When SrCdMnF6 in P42nm is calculated with r2SCAN+U, the magnetisation μ0M is 0.41 T.
When SrW2O6 in C2/m is calculated with r2SCAN+U, the magnetisation μ0M is 0.18 T.
When ZrCoRhSn in F-43m is calculated with r2SCAN meta-GGA, the magnetisation μ0M is 0.35 T and the P(EF) is 100 %.
When ordered Ba0.8125Ca0.1875 in Amm2 is calculated with r2SCAN meta-GGA, the magnetisation μ0M is 0.007 T.
When Cs2CrCl4 in Cmce is calculated with r2SCAN+U+rVV10, the magnetisation μ0M is 0.21 T.
We ran r2SCAN+rVV10 on MnTa4S10 in R3m and found that its magnetisation μ0M is 0.083 T and its P(EF) is -40 %.
We ran r2SCAN+U+rVV10 on Li2MoBr6 in R-3 and found that its magnetisation μ0M is 0.10 T.
We ran r2SCAN+U on Tl3NpF7 in Cm and found that its magnetisation μ0M is 0.16 T.